Computed values

formula, space group, method, average distance d_avg from Si to the 4 nearest atoms [Å]
SiSSe, C2/m, r2SCAN+D3(BJ), 2.204